Simulation summary

GeOCl2 (Pnna) by r2SCAN+rVV10 -> energy above hull 79 meV/atom, cohesive energy 3.74 eV/atom, density 2.63 g/cm³
Fe₉(PO₄)₈ (P1̄) by r2SCAN+U -> energy above hull 78 meV/atom, density 3.33 g/cm³